Computed values

We ran HSE03 on LaRhNiZn (R3m, rhombohedral) and found that its unit cell volume (hexagonal axes) is 228.4 Å³ and its number of atoms in the cell is 12.
We ran r2SCAN meta-GGA on Bi2Zn3O6 (I-43m, cubic) and found that its cell volume is 778.8 Å³ and its number of formula units Z is 4.
When TlAcTe2 (P4/mmm) is calculated with r2SCAN+rVV10, the volume of the conventional unit cell is 138.0 Å³ and the number of formula units Z is 1.
When CsRbAg6Te4 (C2/m, monoclinic) is calculated with HISS+SOC, the unit cell volume is 941.0 Å³, the number of formula units Z is 2 and the volume per atom is 39.21 Å³.
When perovskite-type CdVO3 is calculated with r2SCAN+U, the volume of the conventional unit cell (Z = 4) is 213.4 Å³ and the volume per atom is 10.67 Å³.
When dittmarite-type KMnPO4·H2O is calculated with r2SCAN+U, the cell volume (Z = 2) is 230.4 Å³ and the volume per atom is 11.52 Å³.
We ran PET-OMat-S (machine-learned potential) on Cd2PbSiAs4 (I-42m) and found that its unit-cell volume is 447.2 Å³ and its number of atoms in the cell is 16.
When Ca2RuTaO6 (C2/m, monoclinic) is calculated with DFT (PBEsol), the cell volume is 234.8 Å³ and the number of formula units Z is 2.